Calculated properties

[r²SCAN] La₂Ag₄GaAl₃ intermetallic (No. 115): 5d orbital population per La atom (occupied states) = 2.2, occupied La 5d band centre relative to E_F = -1.94 eV, 4f orbital population per La atom (occupied states) = 0.1, occupied La 4f band centre relative to E_F = -1.57 eV, 4d orbital population per Ag atom (occupied states) = 9.7, occupied Ag 4d band centre relative to E_F = -5.41 eV
[SevenNet-l3i5 (machine-learned potential)] ScCo2Pb (Fm-3m): softest optical mode frequency at q = 0 (negative if unstable) = 97.50 cm^-1
[r²SCAN+rVV10] CsYSnBr6 (P312): 5p orbital population per Cs atom (occupied states) = 6.0, normalized first moment of the occupied Cs 5p projected density of states about the VBM = -7.33 eV, 4d orbital population per Y atom (occupied states) = 1.7, 5s orbital population per Sn atom (occupied states) = 2.0, normalized first moment of the occupied Sn 5s projected density of states about the VBM = -4.65 eV, 5p orbital population per Sn atom (occupied states) = 1.4
[r²SCAN+rVV10] YCo₂Al₂ intermetallic (No. 139): mean density of states in a window of roughly ±0.2 eV centred on E_F = 0.803 states/eV per atom
[r²SCAN] BaUSi₂O₈ (No. 63): electric field gradient (EFG) V_zz at silicon nuclei = 1.47 ×10²¹ V/m², asymmetry parameter of the electric field gradient at Si = 0.44
[r²SCAN] Ba₂RhSn₆ intermetallic (No. 164): unscreened Drude plasma frequency ħω_p = 3.20 eV, smallest eigenvalue of the unscreened plasma frequency tensor = 3.13 eV, energy of the lowest-lying plasmon = 12.09 eV, plasmonic figure of merit −ε′/ε″ at 633 nm = 0.08, absorptance averaged over the solar spectrum in the opaque limit = 40 %, T_vis of a 10 nm film = 24 %
[r²SCAN] CaAl (Cmcm): reflectance at a wavelength of 450 nm = 54 %, reflectance at a wavelength of 550 nm = 59 %, reflectance at a wavelength of 633 nm = 62 %, reflectance at a wavelength of 650 nm = 63 %
[r²SCAN+U] Li₆V₂O₇ (lithium vanadium oxide) (No. 2): Néel transition temperature = 21 K, molecular-field ordering temperature = 112 K, paramagnetic Curie temperature θ_p = -49 K, energy span of the magnon dispersion = 55 meV, spin-wave velocity v_sw (maximum) = 16 km s⁻¹
[r²SCAN] Ge₂TcO₆ (No. 58), (010)-oriented surface: surface ionization energy = 7.36 eV
[r²SCAN with HSE06 band edges] BaLa₂Sc₂O₇ (barium lanthanum scandium oxide) (No. 136), K at the Ba position, at the allowed chemical potentials that minimize its formation energy: formation energy in the +1 charge state with the Fermi level at the valence band maximum = 1.18 eV, formation energy in the 0 charge state with the Fermi level at the valence band maximum = 1.17 eV, formation energy in the -1 charge state with the Fermi level at the valence band maximum = 1.92 eV
[rigid-ion Morse (force field)] tetragonal rutile tin(IV) oxide, (100)-plane biaxial strain: -1.2%: softest optical mode frequency at q = 0 (negative if unstable) = 168.1 cm^-1
[r²SCAN+rVV10 with HSE06 band edges] 3R-molybdenum(IV) selenide (No. 160), missing Mo atom: ε(0/+) − E_v = 0.06 eV, E_c − ε(0/+) = 1.35 eV, ε(-/0) − E_v = 0.43 eV, E_c − ε(-/0) = 0.98 eV, ε(2-/-) − E_v = 0.84 eV, E_c − ε(2-/-) = 0.57 eV
[HSE] hafnium zirconate (No. 7), Sr-Sr pair (Sr_Hf–Sr_Hf), ordered alloy phase (remark: Sr_Hf–Sr_Hf(-4) can rearrange into a lower defect): complex binding energy (positive if bound) for Sr_Hf²⁻ + Sr_Hf²⁻ ⇌ (Sr_Hf-Sr_Hf)⁴⁻ = -0.70 eV
[r²SCAN] Y₂CuSi₃ (yttrium copper silicide) (No. 187): shear modulus = 51 GPa, E-modulus = 131 GPa
[r²SCAN+U] Mo₃O₄(PO₄)₃ (No. 2): effective density of states in the valence band at 300 K = 1.3e+20 per cm³, energy offset ΔE to the next same-spin valence band = 0.07 eV, energy separation between the spin-up and spin-down valence-band maxima = 1.34 eV
[r²SCAN] Ba₂VO₃(PO₄) (No. 8): density = 4.05 g/cm³
[r²SCAN] SrLaB₁₂ (strontium lanthanum boride) (No. 123): calculated bandgap energy = 0.00 eV
[r²SCAN+rVV10] Cs₃RbK₂As₂ (cesium rubidium potassium arsenide) (No. 156): convex hull distance ΔE_hull = 3 meV per atom, cohesive energy per atom = 1.86 eV atom⁻¹, density = 3.51 g/cm³
[r²SCAN+U] CsCdNpI6 (C2): net spin moment = 0.44 μ_B/atom
[r²SCAN] MgAg₂Al intermetallic (No. 123): interband imaginary permittivity ε″ at 3 eV = 12, interband imaginary permittivity ε″ at 5 eV = 2.2
[r²SCAN] MgAu₁₁ intermetallic (No. 65): nearest-neighbour Au–Au distance = 2.87 Å, d_NN(Mg–Au) = 2.87 Å
[r²SCAN+rVV10] BiPoBr (No. 156): basal-plane hole effective mass = 0.58 mₑ, m*_h,∥c = 0.42 mₑ
[r²SCAN+SOC] B2 VFe: V orbital magnetic moment (spin quantization axis along b) = -0.024 μ_B, Fe orbital magnetic moment (spin quantization axis along b) = 0.038 μ_B, μ_orb of V (spins ∥ [1 0 −1]) = -0.024 μ_B, μ_orb of Fe (spins ∥ [1 0 −1]) = 0.038 μ_B
[HSE] NaGdP2S6 (P-1): calculated min. direct gap = 3.51 eV
[r²SCAN] Ti₅Si (titanium silicide) (No. 155), La in dilute solid solution (remark: it replaces Si; with a chemical potential of -2.14 eV for the replaced atom): solution energy relative to the elemental solute = 2.12 eV
[HSE] Gd₂OSe₂ (No. 62): clamped-ion dielectric permittivity ε(∞) = 6.09, RI = 2.47, birefringence Δn = 0.174, normal-incidence reflectance below the band gap = 0.179, optical polarizability = 17.1 Å³ per formula unit
[r²SCAN] RbZn₂(SeO₃)₂(OH) (No. 2): unsigned quadrupole coupling constant (QCC) of H = 0.258 MHz, H NQR frequency ν_NQR (highest line) = 0.199 MHz
[r²SCAN+rVV10] LiPb₂US₅ (lithium lead uranium sulfide) (No. 36): calculated bandgap energy = 0.85 eV
[r²SCAN shifted to the HSE06 gap] KZnRhF₆ (potassium zinc rhodium fluoride) (No. 74): long-wavelength index of refraction = 1.56, clamped-ion dielectric permittivity ε(∞) = 2.44, n at 589 nm = 1.59, static electronic birefringence = 0.052, double refraction for 589 nm light = 0.072, Abbe value = 30
[r²SCAN+rVV10 shifted to the HSE06 gap] RbKAl₂Br₈ (rubidium potassium aluminum bromide) (No. 148): long-wavelength index of refraction = 1.71, clamped-ion dielectric permittivity ε(∞) = 2.91, n at 589 nm = 1.73, static electronic birefringence = 0.006, double refraction for 589 nm light = 0.007, Abbe value = 38
[r²SCAN] VCo₂Pt₃ intermetallic (No. 65): 3d orbital population per V atom (occupied states) = 3.8, occupied V 3d band centre relative to E_F = -2.47 eV, 3d orbital population per Co atom (occupied states) = 7.6, occupied Co 3d band centre relative to E_F = -2.73 eV, 5d orbital population per Pt atom (occupied states) = 8.9, occupied Pt 5d band centre relative to E_F = -4.13 eV
[r²SCAN+rVV10] C15H10Br2O (P-1): electric field gradient (EFG) V_zz at oxygen nuclei = -18.1 ×10²¹ V/m², asymmetry parameter of the electric field gradient at O = 0.89, unsigned quadrupole coupling constant (QCC) of O = 11.2 MHz, O NQR frequency ν_NQR (highest line) = 3.02 MHz